First-principles data

When rock-salt muriate of potash is calculated with HSE, the volume of the conventional unit cell is 255.3 Å³ and the number of formula units Z is 4.
We ran r²SCAN on orthorhombic HfSiC2 in Pmc21 and found that its unit cell volume (8 atoms) is 101.4 Å³.
When trigonal Sc2YN3 in P-3m1 is calculated with GGA-PBE, the unit cell volume (6 atoms) is 75.49 Å³ and the volume per atom is 12.58 Å³.
When Zr4Ni in I4/mmm is calculated with r²SCAN, the unit cell volume is 203.7 Å³ and the number of atoms in the cell is 10.
When B4C in Cm is calculated with GGA-PBEsol, the unit cell volume (30 atoms) is 215.4 Å³.
When hcp Cu in P63/mmc is calculated with MEAM (force field), the conventional cell volume is 23.61 Å³ and the number of atoms in the cell is 2.
When stumpflite (PtSb) is calculated with PET-OMAD-S (machine-learned potential), the unit-cell volume is 82.35 Å³ and the number of atoms in the cell is 4.
We ran DFT-LDA on orthorhombic MgHg2S3 in Imm2 and found that its unit cell volume (12 atoms) is 287.2 Å³.
We ran rSCAN on tetragonal yttrium oxytelluride in I4/mmm and found that its volume of the unit cell (10 atoms) is 190.5 Å³.
When tetragonal TiNbTaAl5 in P4/mmm is calculated with GGA-PBE, the cell volume is 131.5 Å³ and the number of atoms in the cell is 8.
When CsSnCl3 in Pnma is calculated with Hartree-Fock, the conventional cell volume is 774.3 Å³ and the number of formula units Z is 4.
When cubic K3BiTe4 in I-43m is calculated with vdW-DF-C09, the cell volume (Z = 2) is 571.7 Å³.